Within r²SCAN+SOC, Zr2CuZn6 (space group P-3m1, #164) is found to have a unit cell volume of 140.8 Å³ and a number of formula units Z of 1.